Calculations on CrB2O4 in I-4 with r2SCAN+U yield a volume of the conventional unit cell (14 atoms) of 121.2 Å³ and a volume per atom of 8.660 Å³. Calculations on MnCo in P-6m2 with r2SCAN meta-GGA yield a volume of the conventional unit cell (2 atoms) of 20.20 Å³. Calculations on rock-salt LaS in Fm-3m with r2SCAN meta-GGA yield a volume of the conventional unit cell (8 atoms) of 204.2 Å³. Calculations on SnTiO3 in Amm2 with PET-OMAD-S (machine-learned potential) yield a volume of the conventional unit cell of 123.8 Å³ and a number of formula units Z of 2. Calculations on Hf3SnO8 in P-4m2 with MACE-MPA-0 (machine-learned potential) yield a volume of the conventional unit cell of 136.2 Å³, a number of atoms in the cell of 12 and a volume per atom of 11.35 Å³. Calculations on W3Se5S in C2/m with r2SCAN+rVV10 yield a volume of the conventional unit cell (36 atoms) of 729.7 Å³. Calculations on Li2BC2 in I4/mmm with GGA-PBE yield a volume of the conventional unit cell (Z = 2) of 98.30 Å³. Calculations on AlGeTaO6 in P42nm with r2SCAN meta-GGA yield a volume of the conventional unit cell (18 atoms) of 179.3 Å³. With GGA-PBEsol, we obtain for TiVS2 in P-3m1 a volume of the conventional unit cell (4 atoms) of 54.11 Å³ and a volume per atom of 13.53 Å³. With r2SCAN meta-GGA, we obtain for PtAu2Sn8 in C2/m a volume of the conventional unit cell (Z = 2) of 554.4 Å³. With r2SCAN meta-GGA, we obtain for Hf2TiNbGe2 in P-4m2 a volume of the conventional unit cell of 107.4 Å³, a number of atoms in the cell of 6 and a volume per atom of 17.90 Å³. Calculations on Nb7Pt in I4/mmm with r2SCAN meta-GGA yield a volume of the conventional unit cell of 280.4 Å³ and a number of formula units Z of 2. With MACE-MPA-0 (machine-learned potential), we obtain for Ta3PtN in Pmmm a volume of the conventional unit cell (5 atoms) of 74.26 Å³ and a volume per atom of 14.85 Å³. Calculations on chalcopyrite copper aluminium disulphide with MACE-MPA-0+D3(BJ) (machine-learned potential) yield a volume of the conventional unit cell of 290.4 Å³ and a number of atoms in the cell of 16. With GGA-PBEsol, we obtain for M'-lutetium orthotantalate in P2/c a volume of the conventional unit cell (12 atoms) of 141.6 Å³ and a volume per atom of 11.80 Å³. With r2SCAN meta-GGA, we obtain for ZrSiC2 in P63mc a volume of the conventional unit cell (8 atoms) of 106.6 Å³. With r2SCAN meta-GGA, we obtain for In4Al3NAs6 in R3m a volume of the conventional unit cell (hexagonal axes, Z = 3) of 1011 Å³. Calculations on Cs2W3O9(TeO3) in P63 with r2SCAN+D4 yield a volume of the conventional unit cell of 577.8 Å³, a number of atoms in the cell of 36 and a volume per atom of 16.05 Å³. With r2SCAN meta-GGA, we obtain for K2PF5 in I4mm a volume of the conventional unit cell of 258.9 Å³ and a number of atoms in the cell of 16. With r2SCAN meta-GGA, we obtain for C15 ZrCo2 a volume of the conventional unit cell (24 atoms) of 335.0 Å³. With MACE-MPA-0 (machine-learned potential), we obtain for Hf6CrSn2 in P-62m a volume of the conventional unit cell (9 atoms) of 187.7 Å³. With HSE06 hybrid DFT, we obtain for Ir2Si3 in P63/mmc a volume of the conventional unit cell (10 atoms) of 150.7 Å³. With TM, we obtain for HgZr2Mo in P4/mmm a volume of the conventional unit cell of 79.32 Å³ and a number of formula units Z of 1. With PBE+D3(BJ), we obtain for 1T-platinum(IV) selenide in P-3m1 a volume of the conventional unit cell (3 atoms) of 59.35 Å³.